Calculated properties

## Rb3Pr3P4S16 (P-1), interstitial Pr, in the growth that favours it most
r2SCAN+rVV10 with HSE06 band edges results
remark: further charges may be stable
formation energy with Fermi level at valence band top (charge 0): 4.08 eV
formation energy with Fermi level at valence band top (charge -1): 6.35 eV
formation energy with Fermi level at valence band top (charge -2): 9.61 eV

## strontium nitride fluoride (#227), neutral F-site vacancy, fluorine chemical potential at its upper limit
DFT (r2SCAN) results
unrelaxed formation energy: 6.54 eV
change of net moment: 1 μB

## AgRuCa₄ (#15)
DFT (r2SCAN) results
states at the Fermi level: 0.57 per eV per atom

## TiNa₃Cl₇ (#8)
r2SCAN+rVV10 results
distance to the next valence band: 0.52 eV